Calculations on Fe₇Hf₄Ge₆ (Im3̄m) with r2SCAN meta-GGA yield a nearest neighbours (Fe–Ge) of 2.48 Å and a nearest neighbours (Hf–Fe) of 2.80 Å. Calculations on L10 AuPd (P4/mmm) with r2SCAN meta-GGA yield a nearest neighbours (Pd–Au) of 2.84 Å. Calculations on Bi₂CeRb₃Te₆ (C2/m) with r2SCAN+rVV10 yield a nearest neighbours (Bi–Te) of 3.16 Å, a nearest neighbours (Ce–Te) of 3.21 Å and a nearest neighbours (Rb–Te) of 3.61 Å. With r2SCAN meta-GGA, we obtain for Pt₆Rh₂Ru (C2/m) a nearest neighbours (Rh–Pt) of 2.70 Å and a nearest neighbours (Ru–Pt) of 2.72 Å. With r2SCAN+U, we obtain for SnCr₂MnO₆ (R3) a nearest neighbours (Cr–O) of 1.97 Å, a nearest neighbours (Sn–O) of 2.03 Å and a nearest neighbours (Mn–O) of 2.09 Å. With r2SCAN+U+rVV10, we obtain for Fe₂MnI₈ (C2/m) a nearest neighbours (Fe–I) of 2.50 Å and a nearest neighbours (Mn–I) of 2.90 Å. With r2SCAN meta-GGA, we obtain for Cu₄Mg₃ (I4/mmm) a nearest neighbours (Cu–Cu) of 2.47 Å and a nearest neighbours (Mg–Cu) of 2.70 Å. With r2SCAN meta-GGA, we obtain for Dy2Te4O11 (C2/c) a nearest neighbours (Te–O) of 1.84 Å and a nearest neighbours (Dy–O) of 2.25 Å. With r2SCAN meta-GGA, we obtain for Na2MnSc2S6 (C2/m) a nearest neighbours (Mn–S) of 2.39 Å, a nearest neighbours (Sc–S) of 2.57 Å and a nearest neighbours (Na–S) of 2.83 Å. With r2SCAN+U, we obtain for VSrO₃ (P4/mbm) a nearest neighbours (V–O) of 1.84 Å and a nearest neighbours (Sr–O) of 2.70 Å. Calculations on PdHoGe (Pmmn) with r2SCAN meta-GGA yield a nearest neighbours (Pd–Ge) of 2.53 Å, a nearest neighbours (Ho–Pd) of 2.92 Å and a nearest neighbours (Ho–Ge) of 2.98 Å. Calculations on Ti₂ZrH₄ (Fd3̄m) with r2SCAN meta-GGA yield a nearest neighbours (Ti–H) of 1.89 Å and a nearest neighbours (Zr–H) of 2.03 Å. Calculations on Ga₂Zn₉Sc₃ (Immm) with r2SCAN meta-GGA yield a nearest neighbours (Zn–Zn) of 2.41 Å, a nearest neighbours (Zn–Ga) of 2.51 Å and a nearest neighbours (Sc–Zn) of 2.91 Å. Calculations on cubic BaPbO3 (Pm-3m) with r2SCAN meta-GGA yield a nearest neighbours (Pb–O) of 2.15 Å and a nearest neighbours (Ba–O) of 3.03 Å. Calculations on ZnAu₂Mn (Fm3̄m) with r2SCAN meta-GGA yield a nearest neighbours (Au–Zn) of 2.75 Å and a nearest neighbours (Mn–Au) of 2.75 Å. With r2SCAN meta-GGA, we obtain for GaMnSc (Imma) a nearest neighbours (Mn–Mn) of 2.58 Å, a nearest neighbours (Mn–Ga) of 2.63 Å and a nearest neighbours (Sc–Mn) of 3.05 Å. Calculations on Rb₄GeSiSe₆ (Cm) with r2SCAN+rVV10 yield a nearest neighbours (Si–Se) of 2.22 Å, a nearest neighbours (Ge–Se) of 2.29 Å and a nearest neighbours (Rb–Se) of 3.34 Å. Calculations on Bi₂YbCaCs₂ (P4̄m2) with r2SCAN+rVV10 yield a nearest neighbours (Ca–Bi) of 3.21 Å, a nearest neighbours (Yb–Bi) of 3.21 Å and a nearest neighbours (Cs–Bi) of 3.96 Å. With r2SCAN meta-GGA, we obtain for Ba2H3At (P-3m1) a nearest neighbours (Ba–H) of 2.64 Å, a nearest neighbours (H–H) of 2.86 Å and a nearest neighbours (Ba–At) of 3.73 Å. Calculations on RhYNa₂O₄ (P2/m) with r2SCAN meta-GGA yield a nearest neighbours (Rh–O) of 2.12 Å, a nearest neighbours (Y–O) of 2.24 Å and a nearest neighbours (Na–O) of 2.33 Å. With r2SCAN meta-GGA, we obtain for Sn₄Pt₂Ni (C2/m) a nearest neighbours (Ni–Sn) of 2.62 Å and a nearest neighbours (Pt–Sn) of 2.68 Å. Calculations on C₁₉H₁₅ClN₂O (P1̄) with r2SCAN+rVV10 yield a nearest neighbours (C–Cl) of 1.74 Å. With r2SCAN meta-GGA, we obtain for Au₁₂La₂Si₇ (P3̄) a nearest neighbours (Au–Si) of 2.45 Å and a nearest neighbours (La–Au) of 3.26 Å. With r2SCAN meta-GGA, we obtain for Ba2ThTcO6 (Fm-3m) a nearest neighbours (Tc–O) of 2.02 Å, a nearest neighbours (Th–O) of 2.28 Å and a nearest neighbours (Ba–O) of 3.04 Å.